1. Pd7Au2 in P-31m: r2SCAN magnetisation 0.16 T, spin polarisation at Fermi level -54 %
2. Pd5PtSn4 in Immm, no. 71: r2SCAN states at the Fermi level per eV per atom of its element (Pd 4d) 0.16, states at the Fermi level per eV per atom of its element (Pt 5d) 0.16, states at the Fermi level per eV per atom of its element (Sn 5s) 0.049, states at the Fermi level per eV per atom of its element (Sn 5p) 0.33
3. Tb2Se3 (terbium(III) selenide) in Pnma, no. 62: r2SCAN shifted to the HSE06 gap refractive index at 589 nm (along a) 3.26, refractive index at 589 nm (along b) 3.19, refractive index at 589 nm (along c) 3.35
4. Rb6Sn5I6F10 in C2/m: r2SCAN+rVV10 electrons per atom (filled shells, Rb 4p) 6.0, band centre from the valence band top (filled shells, Rb 4p) -10.26 eV, electrons per atom (filled shells, Sn 5s) 1.7, band centre from the valence band top (filled shells, Sn 5s) -4.66 eV, electrons per atom (filled shells, Sn 5p) 1.1, band centre from the valence band top (filled shells, Sn 5p) -3.56 eV
5. Ra2AgCl6 in P21/c: r2SCAN+rVV10 site moments (Ag) 0.38 μB
6. huntite (CaMg3(CO3)4): r2SCAN+rVV10 net moment 0.0 μB per atom
7. Tl2PbPo2 in R-3m, no. 166: r2SCAN+rVV10 mean electron mass 0.17 electron masses
8. ordered AlAs0.375Sb0.625 in R3m, no. 160, at 8 GPa: r2SCAN mean electron mass 0.35 electron masses
9. As4SO7 in P-1, no. 2, at 6 GPa: SOGGA theoretical smallest direct gap 2.424 eV
10. C8H8Cl2CuNO2 in P-1, no. 2: r2SCAN+rVV10 electron mass (at 5° from [01−1]) 2.5 m_e, electron mass (at 2° from a) 3.0 m_e, electron mass (at 15° from [1−1−1]) 28 m_e
11. ordered Rb0.5Na0.5CdSb in P-3m1, no. 164, Sb-121 Mossbauer data: r2SCAN+rVV10 isomer shift against InSb (Sb) 0.57 mm/s, quadrupole coupling (Sb) 6.09 mm/s, field gradient Vzz (Sb) -13.9 ×10²¹ V/m², field gradient's asymmetry (Sb) 0.00
12. Bi2STeI2, neutral V_Bi (next to 3 I, 2 S and 1 Te) in a sheet, 36-atom simulation cell: AM05 (remark: doubtful) electron affinity 5.1 eV
13. TaPd6Sn in P4/mmm, no. 123: r2SCAN states at the Fermi level 0.43 per eV per atom
14. Ca2(Se2O5)(SeO3) in P-1, no. 2, N_O, most favourable growth environment for this defect, position 2i, (x, y, z) = (0.25, 0.07, 0.96): r2SCAN with HSE06 band edges formation energy with Fermi level at valence band top (charge +3) 0.39 eV, formation energy with Fermi level at valence band top (charge +2) 0.94 eV, formation energy with Fermi level at valence band top (charge +1) 2.15 eV, formation energy with Fermi level at valence band top (charge 0) 3.81 eV, formation energy with Fermi level at valence band top (charge -1) 6.12 eV
15. Rh3Sn in Pm-3m, no. 221: r2SCAN net moment 0.0 μB per atom
16. Ga4N3As in P3m1, no. 156, uniaxial strain ε = +1.5% along [1-100]: PBEsol lowest optical phonon at the zone centre (negative if imaginary) 50.59 cm⁻¹
17. KCuCl2 in R-3m, no. 166, +1% (0001) biaxial strain: rSCAN theoretical band gap 3.4 eV
18. SmMn7O12 in Im-3, no. 204: r2SCAN (remark: 4f moments left out) largest atomic moment 3.42 μB, magnetisation 1.60 T, size of the spin polarisation at Fermi level 100 %, lead of parallel spins over the best other order 6 meV per magnetic atom
19. RbAuBr3 in C2/m, no. 12: r2SCAN+rVV10 rms displacement along one axis at 0 K (Rb) 0.066 Å, rms displacement along one axis at 0 K (Au) 0.040 Å, rms displacement along one axis at 0 K (Br) 0.058 Å
20. ScZrCu10 in Pmmm, no. 47: r2SCAN mean Bader basin volume (Sc) 11.7 Å³, mean Bader basin volume (Zr) 15.1 Å³, mean Bader basin volume (Cu) 13.7 Å³
21. Ca2HoTaO6 in P21/c, no. 14: r2SCAN elastic constant (C46) 7.1 GPa
22. MnFeCo14 in Cmmm, no. 65: r2SCAN states at the Fermi level 0.83 per eV per atom
23. MnCoGe in P3m1, no. 156, at a temperature of 300 K: r2SCAN frequency below which heat is carried (50%) 75 cm-1, frequency below which heat is carried (90%) 189 cm-1
24. HgZn2Te3 in Cc, no. 9: HSE06 with independent particles electronic permittivity by independent particles on HSE06's bands 7.93, absorption coefficient at 248 nm on HSE06's bands 89.28 per μm
25. Sc6RhZn2 in Immm: r2SCAN resistivity times mean free path along worst axis 44.6 ×10⁻¹⁶ Ω m²
26. Cu3Ag in P-1, no. 2: r2SCAN reflectance (450 nm) 56 %, reflectance (550 nm) 67 %, reflectance (633 nm) 76 %, reflectance (650 nm) 79 %
27. Sr3SnI2 in C2/m, temperature: 900, bands: hse06, doping: 19: r2SCAN's bands fitted to HSE06's (with spin-orbit coupling) band gap of the bands used, in HSE06 with spin-orbit coupling, negative for an overlap 0.71 eV
28. V2W7 in P-3m1, (10-10) surface, 11.4 Å film: HSE06 work function 4.2 eV
29. Nd5As4O12Cl3 in P2/c, no. 13: r2SCAN nearest neighbours (As–O) 1.74 Å, nearest neighbours (Nd–O) 2.29 Å, nearest neighbours (Nd–Cl) 3.05 Å
30. ordered Mo0.25W0.75 in Immm, no. 71, -1% (010) biaxial strain: PET-OMat-S (machine-learned potential) energy relative to the unstrained cell 5.226 meV/atom, mean in-plane stress, positive in tension -5.238 GPa
31. chalcopyrite-type zinc germanium phosphide, P_Zn: DD-RSH-CAM transition level above valence band (+3/+2) 0.19 eV, transition level below conduction band (+3/+2) 1.72 eV, transition level above valence band (+2/+1) 0.49 eV, transition level below conduction band (+2/+1) 1.42 eV, transition level above valence band (+1/0) 1.24 eV, transition level below conduction band (+1/0) 0.67 eV
32. HgGeSe in P21/m: WC (remark: doubtful) refractive index at 589 nm 4.033